When ordered Sn0.5Ge0.5F3 in #143 is calculated with DFT (r2SCAN), the calculated density is 4.38 g cm⁻³ and the cohesion energy is 4.11 eV per atom.
When B2 NiAl in Pm-3m (-1% uniaxial strain along [111]) is calculated with EAM (force field), the lowest zone-center optical phonon frequency (negative if imaginary) is 271.6 1/cm.
When Li2ZnCdAs2 in #115 is calculated with DFT-PBEsol, the VRH shear modulus G is 37.31 GPa, the Young's modulus (Voigt–Reuss–Hill average) is 91.66 GPa, the highest Gamma-point phonon wavenumber of the calculated cell is 347.9 1/cm, the excess enthalpy over a mechanical mixture of F-43m LiZnAs and F-43m LiCdAs is 7.463 meV atom⁻¹, the Hill-averaged Poisson ratio is 0.229 and the polycrystalline longitudinal sound velocity is 4.563 km s⁻¹.
When LiAgTa2O6 in #155 is calculated with HSE06@PBE, the calculated band gap is 3.9 eV.